PBEsol run on LiBe₄ (space group P3̄m1) finished: density = 1.63 g/cm³, states at Fermi level = 0.23 per eV per atom
r2SCAN run on LiSc₂NbO₆ (space group Pmn2₁) finished: density = 4.09 g/cm³, energy above competing phases = 12 meV/atom, cohesive energy = 6.63 eV/atom
r2SCAN run on NiAuGa2 (space group P-3m1) finished: density = 10.16 g/cm³, energy above competing phases = 62 meV/atom, cohesive energy = 3.70 eV/atom, states at Fermi level = 0.38 per eV per atom
r2SCAN+D4 run on SCl₄ (space group P2₁/m) finished: density = 2.14 g/cm³, energy above competing phases = 28 meV/atom
PBE run on CeCoSi (space group P4/nmm) finished: density = 6.88 g/cm³, energy above competing phases = 6 meV/atom, cohesive energy = 5.31 eV/atom, states at Fermi level = 1.44 per eV per atom
r2SCAN run on Cs₇AuC₅₈ (space group P2/m) finished: density = 3.19 g/cm³, energy above competing phases = 22 meV/atom, cohesive energy = 6.87 eV/atom, states at Fermi level = 0.25 per eV per atom
r2SCAN run on CaRhSi (space group P4/nmm) finished: density = 4.84 g/cm³, energy above competing phases = -7 meV/atom, cohesive energy = 4.95 eV/atom, states at Fermi level = 0.44 per eV per atom
r2SCAN run on CuCrO(AsO₄) (space group C2/c) finished: density = 4.83 g/cm³, energy above competing phases = 32 meV/atom, cohesive energy = 4.56 eV/atom
r2SCAN run on tetragonal K₂IrBr₆ finished: density = 4.53 g/cm³, energy above competing phases = -25 meV/atom, cohesive energy = 2.97 eV/atom
r2SCAN+rVV10 run on K₂CuAuBr₆ (space group P2₁/c) finished: density = 4.65 g/cm³, energy above competing phases = 8 meV/atom, cohesive energy = 2.85 eV/atom
PBEsol run on rock-salt ZrC (space group Fm3̄m) finished: density = 6.726 g/cm³, mean distance to the nearest neighbour = 2.336 Å, lattice constant a = 4.672 Å, mean distance from the C site to its 6 nearest neighbours = 2.336 Å; vs measured: density 6.7 g/cm³ (theoretical density), a = 4.698 Å (B1 (NaCl), MC_x)
r2SCAN+rVV10 run on LiCdAlP₂ (space group P4̄m2) finished: density = 3.63 g/cm³, energy above competing phases = 101 meV/atom, cohesive energy = 3.28 eV/atom